DFT results

We ran r2SCAN+rVV10 on amorphous Al70Mg30 oxide (remark: a learned potential made the glass) and found that its electronic dielectric constant is 2.79 and its static dielectric constant is 9.05. We ran r2SCAN+rVV10 on amorphous Si$_{0.75}$La$_{0.25}$O$_x$N$_y$ (N/(N+O) = 0.67) (remark: a learned potential made the glass) and found that its electronic dielectric constant is 4.09 and its static dielectric constant is 13.3. When amorphous Zn$_{0.63}$In$_{0.24}$Ga$_{0.13}$O$_{1.185}$ is calculated with r2SCAN+rVV10 (remark: a learned potential made the glass), the electronic dielectric constant is 4.26 and the static dielectric constant is 13.2. When amorphous Ta$_2$O$_5$-HfO$_2$-ZrO$_2$-Nb$_2$O$_5$ (39.4 mol% HfO$_2$, 14.6 mol% ZrO$_2$ and 5.8 mol% Nb$_2$O$_5$, balance Ta$_2$O$_5$) is calculated with r2SCAN+rVV10 (remark: a learned potential made the glass), the electronic dielectric constant is 4.31 and the static dielectric constant is 18.6. We ran r2SCAN+rVV10 on amorphous Nb$_2$O$_5$/Ta$_2$O$_5$-doped TiO$_2$ (18.4 mol% Nb$_2$O$_5$ and 4.3 mol% Ta$_2$O$_5$) (remark: a learned potential made the glass) and found that its electronic dielectric constant is 5.42 and its static dielectric constant is 29.2. When amorphous Si39La31Zr30 oxide is calculated with r2SCAN+rVV10 (remark: a learned potential made the glass), the electronic dielectric constant is 3.52 and the static dielectric constant is 15.4. When amorphous Ta$_{0.84}$Zr$_{0.16}$O$_{2.42}$ is calculated with r2SCAN+rVV10 (remark: a learned potential made the glass), the electronic dielectric constant is 4.41 and the static dielectric constant is 18.9. We ran r2SCAN+rVV10 on amorphous SiO$_2$-B$_2$O$_3$ (29.9 mol% B$_2$O$_3$, balance SiO$_2$) (remark: a learned potential made the glass) and found that its electronic dielectric constant is 2.11 and its static dielectric constant is 3.53. When amorphous Ti54Nb40Hf6 oxide is calculated with r2SCAN+rVV10 (remark: a learned potential made the glass), the electronic dielectric constant is 5.23 and the static dielectric constant is 28.5. When amorphous As$_{31}$Se$_{58}$Te$_{11}$ is calculated with r2SCAN+rVV10 (remark: a learned potential made the glass), the electronic dielectric constant is 9.37 and the static dielectric constant is 17.3. When amorphous Y$_2$O$_3$-ZnO-SiO$_2$ (32.1 mol% SiO$_2$ and 23.5 mol% Y$_2$O$_3$, balance ZnO) is calculated with r2SCAN+rVV10 (remark: a learned potential made the glass), the electronic dielectric constant is 3.39 and the static dielectric constant is 12.7. We ran r2SCAN+rVV10 on amorphous SiO$_2$-CaO (38 mol% CaO, balance SiO$_2$) (remark: a learned potential made the glass) and found that its electronic dielectric constant is 2.56 and its static dielectric constant is 7.49. We ran r2SCAN+rVV10 on amorphous Zr$_{0.54}$Hf$_{0.38}$Ba$_{0.08}$O$_x$N$_y$ (N/(N+O) = 0.25) (remark: a learned potential made the glass) and found that its electronic dielectric constant is 5.22 and its static dielectric constant is 24.5. When amorphous As$_{26}$Se$_{74}$ is calculated with r2SCAN+rVV10 (remark: a learned potential made the glass), the electronic dielectric constant is 8.12 and the static dielectric constant is 10.7. We ran r2SCAN+rVV10 on amorphous HfO$_2$-BaO (48 mol% BaO, balance HfO$_2$) (remark: a learned potential made the glass) and found that its electronic dielectric constant is 3.64 and its static dielectric constant is 15.6. We ran r2SCAN+rVV10 on amorphous Si$_{0.63}$Al$_{0.37}$O$_x$N$_y$ (N/(N+O) = 0.37) (remark: a learned potential made the glass) and found that its electronic dielectric constant is 3.14 and its static dielectric constant is 7.73.